Calculated properties

| formula | symmetry | method | result |
|---|---|---|---|
| GaBa | P1̄, no. 2 | optPBE-vdW | conventional cell volume 270.6 Å³; number of atoms in the cell 8 |
| Mn₃MoB₄ | Pm, no. 6 | r²SCAN | cell volume 72.80 Å³; number of formula units Z 1; volume per atom 9.100 Å³ |
| AlIn₃N₄ | P3m1, no. 156 | PBEsol | volume of the conventional unit cell (8 atoms) 113.6 Å³ |
| SnLa₆Te₇ | P2₁, no. 4 | r²SCAN+rVV10 | unit cell volume (56 atoms) 1807 Å³; volume per atom 32.26 Å³ |
| Li₈O₇B₂ | P1̄, no. 2 | r²SCAN | unit cell volume (Z = 1) 154.7 Å³ |
| Sn₂InNi₂Co₂Sc | P4̄m2, no. 115 | r²SCAN | volume of the conventional unit cell 122.7 Å³; number of atoms in the cell 8 |
| Co₃MnZrSc | R3m, no. 160 | r²SCAN | volume of the conventional unit cell (hexagonal axes, Z = 3) 256.3 Å³ |
| Ag₃KTe₂ | C2/m, no. 12 | r²SCAN+rVV10 | cell volume V (24 atoms) 649.9 Å³; volume per atom 27.08 Å³ |
| Pt₆CrP | P4/mmm, no. 123 | PBEsol | cell volume 116.9 Å³; number of atoms in the cell 8 |
| GaRbGe | P6₃/mmc, no. 194 | HSE06 | unit cell volume 183.5 Å³; number of formula units Z 2 |
| Sr4Li4Cu3AgO8 | Pm | HSE06 | conventional cell volume 289.8 Å³; number of formula units Z 1 |
| α-quartz SiO₂ | - | BKS (force field) | volume of the unit cell 114.3 Å³; number of atoms in the cell 9 |